We ran DFT-LDA on Heusler Co2MnSi and found that its volume of the unit cell is 167.5 Å³ and its number of formula units Z is 4.